tetragonal MgRb$_{2}$Sb$_{2}$Sr in P$\bar{4}$m2
functional: AK13
m$_{e}$*: 0.39 m₀